{"formula": "CsRbB2Br8", "sg": "P-3", "xc": "r²SCAN+rVV10", "mh* (ab plane) [m0]": 5.3, "m*h,∥c [m0]": 14}
{"formula": "Zr3Ir2PdZnIn2", "sg": "Amm2", "xc": "r2SCAN meta-GGA", "rigidity modulus [GPa]": 53.1, "tensile modulus [GPa]": 142, "Poisson's coefficient ν": 0.34, "ρ [g/cm^3]": 10.6, "B [GPa]": 143, "universal anisotropic index": 1.6}
{"formula": "Al2GeTe", "sg": "I-42d", "case": "(1 1 0) slab", "xc": "RPBE", "E_ads of CO (RPBE) [eV]": -0.35}
{"formula": "cesium silver gold selenide (CsAgAu2Se2)", "sg": "C2/m", "case": "+0.8% (001) biaxial strain", "xc": "MS1", "calculated smallest valence-to-conduction band gap at the same k-point [eV]": 2.299}
{"formula": "zinc manganese tantalum oxide (Zn2MnTaO6)", "sg": "P1", "xc": "r²SCAN+U and HSE06", "optical dielectric constant": 4.82, "ionic dielectric constant ε_ion": 21.1, "RI": 2.19, "birefringence": 0.153, "sub-bandgap reflectance": 0.140, "electronic polarisability [Å³ per formula unit]": 14.4}
{"formula": "langasite-type La3Ga5ZrO14", "case": "n-type conduction", "xc": "r²SCAN + spin-orbit coupling", "thermopower at room temperature for a doping level of 1e+18 cm⁻³ [μV/K]": -396, "thermopower at room temperature for a doping level of 1e+19 cm⁻³ [μV/K]": -206, "thermopower at room temperature for a doping level of 1e+20 cm⁻³ [μV/K]": -66}
{"formula": "Ta8Mo", "sg": "I4/mmm", "xc": "r2SCAN meta-GGA", "C11 [GPa]": 305, "C12 [GPa]": 161, "C13 [GPa]": 161, "C33 [GPa]": 314, "C44 [GPa]": 68.0, "C66 [GPa]": 71.8}
{"formula": "aluminum tin selenide (AlSn4Se6)", "sg": "P1", "xc": "r²SCAN+rVV10", "convex hull distance ΔE_hull [meV/atom]": 100, "cohesive energy [eV/atom]": 3.57, "ρ [g/cm^3]": 4.81, "formation energy with SOC [eV/atom]": -0.486}